r2SCAN meta-GGA run on tetragonal RhPt6Cu [P4/mmm] finished: bulk modulus B0 = 253 GPa